Simulation summary

## Ba2Sr8Ca (space group C2/m)
DFT (r2SCAN) results
cohesive energy: 1.86 eV/atom
density: 2.71 g/cm³